1. tantalum arsenide TaAs2 in C2/m: r²SCAN shortest Ta–neighbor distance in the first coordination shell 2.664 Å, largest Ta–ligand distance in the first coordination shell 3.420 Å